We ran vdW-DF-cx on HgZnMg2Te4 [#39] (remark: doubtful: it includes the strain energy of another functional's geometry) and found that its energy relative to the Pm order is 0.974 meV/atom.